DFT results

r²SCAN gives Mg12Pt10Zn3 (space group R3m, no. 160) a conventional cell volume (hexagonal axes) of 1271 Å³ and a number of formula units Z of 3.